Compound & Space group & Case & Theory & Remark & Result \\
\hline
MgO & Fm-3m & vacancy of Mg next to a vacancy of Mg & HSE & v_Mg–v_Mg(-4) may not be converged & E$_{bind}$ (isolated defects minus complex) for V$_\text{Mg}$′′ + V$_\text{Mg}$′′ → (V$_\text{Mg}$–V$_\text{Mg}$)′′′′ -1.79 eV \\
monoclinic O$_{2}$Zr & - & complex of a substitutional magnesium impurity at the zirconium site and a substitutional strontium impurity at the zirconium site & HSE & the host may rearrange around Mg_Zr–Sr_Zr(0); the host may rearrange around Mg_Zr(+2); the host may rearrange around Sr_Zr(+2) & E$_{bind}$ (isolated defects minus complex) for Fermi level at the host's own trapped hole's level 0.03 eV \\